* CoSi$_2$(111)/Cu$_3$TaSe$_4$(110) junction: r2SCAN+rVV10 shortest interatomic distance across the interface 2.33 Å, interface dipole 1.24 eV
* NaZnCl$_3$ (Cmc2$_1$, orthorhombic): rVV10 volume per atom 24.5 Å3/atom
* Ba$_2$Sr$_3$In$_4$ (P$\bar{3}$m1, trigonal): DFT (r2SCAN) bare Drude plasma energy 2.64 eV, minimum unscreened ħω_p over polarizations 2.14 eV, position of the lowest plasmon resonance 9.40 eV, localized surface plasmon resonance quality factor −ε$_1$/ε$_2$ at 633 nm 0.52, α$_s$ (opaque sample) 41 %, visible light transmittance of a 10 nm film 38 %
* HfGa$_2$Al (I4/mmm, tetragonal): DFT (r2SCAN) ρλ figure of merit along the worst transport axis 15.3 ×10⁻¹⁶ Ω m²
* Sc6Sb3TeSe2 (C2/m): DFT (r2SCAN) n(Te 5s) per atom summed over filled states 1.7, occupied Te 5s band center relative to the Fermi level -12.87 eV, n(Te 5p) per atom summed over filled states 4.7, occupied Te 5p band center relative to the Fermi level -4.44 eV, n(Se 4p) per atom summed over filled states 4.8, occupied Se 4p band center relative to the Fermi level -5.02 eV
* Cu$_2$B$_2$STe$_3$ (C2, monoclinic): WC (remark: doubtful: it includes the strain energy of another functional's geometry) ΔE$_f$ 0.07 eV/atom
* Pt$_4$Au$_2$Ag$_3$ (C2/m, monoclinic): PET-OMat-S (machine-learned potential) (remark: without LO-TO splitting) highest-frequency Γ mode without LO–TO splitting 166 cm⁻¹
* 4H-SiC, $\mathrm{Mg_{Si}}$–$\mathrm{B_{C}}$ complex: DFT (r2SCAN) (remark: B_C–Mg_Si can rearrange into a lower defect) metastable (+/0) CTL above the VBM 0.02 eV, metastable (0/-) CTL above the VBM 0.41 eV